DFT results

Formula  Space group  Theory  Hyperbolic bandwidth [eV]  Chroma  CIE 1976 lightness (L*)  a* (+ red, − green)  b*  Minimum principal-axis plasma energy ħω_p,min [eV]
Ta4MoC4  I4/m  r2SCAN  0.00  3  78  0.00  3  3.37